Calculated properties

r2SCAN meta-GGA predicts that YFe3Ga2 (P6/mmm) has an EFG tensor eigenvalue Vzz for Y of 0.43 ×10²¹ V/m², an EFG asymmetry parameter η at the Y site of 0.00, an EFG tensor eigenvalue Vzz for Fe of -5.35 ×10²¹ V/m², an EFG asymmetry parameter η at the Fe site of 0.18, an EFG tensor eigenvalue Vzz for Ga of -10.4 ×10²¹ V/m² and an EFG asymmetry parameter η at the Ga site of 0.00.
r2SCAN meta-GGA predicts that La3RhIr2Sn3 (P-62m) has an EFG tensor eigenvalue Vzz for La of -9.54 ×10²¹ V/m², an EFG asymmetry parameter η at the La site of 0.71, a magnitude of the La quadrupole coupling constant of 47.5 MHz, a maximum lanthanum nuclear quadrupole resonance (NQR) frequency of 9.64 MHz and an EFG asymmetry parameter η at the Rh site of 0.00.